Computed values

We ran DFT (r2SCAN) on Ti3Mn3N (Fd-3m) and found that its Fermi-level density of states is 0.79 per eV per atom.